DFT results

Within DFT-HSE06, BiCuTeO6 in P2/c is found to have a magnitude of the largest Cu magnetic moment within atomic spheres of 0.73 μ_B. Tutton salt Rb₂Mn(SO₄)₂·6H₂O was studied in DFT-HSE06, where its magnitude of the largest Mn magnetic moment within atomic spheres equals 4.28 μ_B. K3Ce3InS8 in R-3m was studied in DFT-HSE06, where its magnitude of the largest Ce magnetic moment within atomic spheres equals 0.98 μ_B. Within DFT-HSE06, PbFe₂V₂O₈F₂ in C2/m, No. 12 is found to have a magnitude of the largest Fe magnetic moment within atomic spheres of 4.06 μ_B. Within DFT-HSE06, Ba3MnHf2O9 in P-3m1 is found to have a magnitude of the largest Mn magnetic moment within atomic spheres of 2.69 μ_B. Rb₃NaMn₂Br₉ in P3̄m1, No. 164 was studied in DFT-HSE06, where its magnitude of the largest Mn magnetic moment within atomic spheres equals 4.30 μ_B. Within DFT-HSE06, GdNi(SO₄)(OH)₃ in Pnma, No. 62 is found to have a magnitude of the largest Gd magnetic moment within atomic spheres of 6.89 μ_B and a magnitude of the largest Ni magnetic moment within atomic spheres of 1.72 μ_B. K2VCl6 in Pnnm was studied in DFT-HSE06, where its magnitude of the largest V magnetic moment within atomic spheres equals 0.94 μ_B. Within DFT-HSE06, CaVF₅ in P2₁/c, No. 14 is found to have a magnitude of the largest V magnetic moment within atomic spheres of 1.50 μ_B. Within DFT-HSE06, C₆HN₂OS₄ in Fdd2, No. 43 is found to have a magnitude of the largest N magnetic moment within atomic spheres of 0.13 μ_B. Within DFT-HSE06, KNa₂UF₆ in R3, No. 146 is found to have a magnitude of the largest U magnetic moment within atomic spheres of 2.46 μ_B. Within DFT-HSE06, Na₂FeInO₄ in P2/m, No. 10 is found to have a magnitude of the largest Fe magnetic moment within atomic spheres of 4.09 μ_B and a magnitude of the largest O magnetic moment within atomic spheres of 0.20 μ_B. Tl₂AgF₈ in C2/m, No. 12 was studied in DFT-HSE06, where its magnitude of the largest Ag magnetic moment within atomic spheres equals 0.62 μ_B. Within DFT-HSE06, α-copper(II) orthoarsenate in P2₁/c, No. 14 is found to have a magnitude of the largest Cu magnetic moment within atomic spheres of 0.77 μ_B. Na₃Cr₃VO₈ in C2, No. 5 was studied in DFT-HSE06, where its magnitude of the largest Cr magnetic moment within atomic spheres equals 2.47 μ_B and its magnitude of the largest V magnetic moment within atomic spheres equals 0.79 μ_B. RhGeO₄ in I4₁md, No. 109 was studied in DFT-HSE06, where its magnitude of the largest Rh magnetic moment within atomic spheres equals 0.52 μ_B and its magnitude of the largest O magnetic moment within atomic spheres equals 0.14 μ_B. Within DFT-HSE06, Cs₂NbCl₄F₂ in I4/mmm, No. 139 is found to have a magnitude of the largest Nb magnetic moment within atomic spheres of 0.42 μ_B. Within DFT-HSE06, AgMgCrF₆ in P3̄1c, No. 163 is found to have a magnitude of the largest Cr magnetic moment within atomic spheres of 2.44 μ_B. MgCoSn₂V₃(PO₄)₆ in P1, No. 1 was studied in DFT-HSE06, where its magnitude of the largest Co magnetic moment within atomic spheres equals 2.62 μ_B and its magnitude of the largest V magnetic moment within atomic spheres equals 1.53 μ_B. Within DFT-HSE06, Rb3PbCr2Cl9 in C2 is found to have a magnitude of the largest Cr magnetic moment within atomic spheres of 3.44 μ_B. CuMn₂Fe₃(PO₄)₆ in P1, No. 1 was studied in DFT-HSE06, where its magnitude of the largest Fe magnetic moment within atomic spheres equals 4.00 μ_B, its magnitude of the largest Mn magnetic moment within atomic spheres equals 3.47 μ_B, its magnitude of the largest Cu magnetic moment within atomic spheres equals 1.15 μ_B and its magnitude of the largest O magnetic moment within atomic spheres equals 0.16 μ_B. Within DFT-HSE06, Ba₂PaOsO₈ in P1̄, No. 2 is found to have a magnitude of the largest Os magnetic moment within atomic spheres of 0.37 μ_B and a magnitude of the largest O magnetic moment within atomic spheres of 0.11 μ_B. BiGaTi₂S₆ in P2₁/m, No. 11 was studied in DFT-HSE06, where its magnitude of the largest Ti magnetic moment within atomic spheres equals 0.80 μ_B. Cu2Sn2Cl7 in C2/m was studied in DFT-HSE06, where its magnitude of the largest Cu magnetic moment within atomic spheres equals 0.35 μ_B and its magnitude of the largest Cl magnetic moment within atomic spheres equals 0.11 μ_B. K₃Mn₂O₈ in C2/m, No. 12 was studied in DFT-HSE06, where its magnitude of the largest Mn magnetic moment within atomic spheres equals 0.51 μ_B. Within DFT-HSE06, SrLa₃Cu₂O₈ in Amm2, No. 38 is found to have a magnitude of the largest Cu magnetic moment within atomic spheres of 0.97 μ_B and a magnitude of the largest O magnetic moment within atomic spheres of 0.21 μ_B. KAg7Br12 in Im-3 was studied in DFT-HSE06, where its magnitude of the largest Ag magnetic moment within atomic spheres equals 0.24 μ_B and its magnitude of the largest Br magnetic moment within atomic spheres equals 0.19 μ_B. MnRhAsO₆ in P3̄1c, No. 163 was studied in DFT-HSE06, where its magnitude of the largest Mn magnetic moment within atomic spheres equals 3.80 μ_B, its magnitude of the largest Rh magnetic moment within atomic spheres equals 0.52 μ_B and its magnitude of the largest O magnetic moment within atomic spheres equals 0.10 μ_B. Within DFT-HSE06, Ba₃AgFe₂O₉ in P3̄m1, No. 164 is found to have a magnitude of the largest Fe magnetic moment within atomic spheres of 3.44 μ_B and a magnitude of the largest O magnetic moment within atomic spheres of 0.14 μ_B. CuNi2GeO6 in R3 was studied in DFT-HSE06, where its magnitude of the largest Ni magnetic moment within atomic spheres equals 1.60 μ_B, its magnitude of the largest Cu magnetic moment within atomic spheres equals 1.03 μ_B and its magnitude of the largest O magnetic moment within atomic spheres equals 0.19 μ_B. Cu₃S₂Cl₂ in P2/m, No. 10 was studied in DFT-HSE06, where its magnitude of the largest Cu magnetic moment within atomic spheres equals 0.23 μ_B. CoGa₂TeO₆ in C2/c, No. 15 was studied in DFT-HSE06, where its magnitude of the largest Co magnetic moment within atomic spheres equals 2.60 μ_B.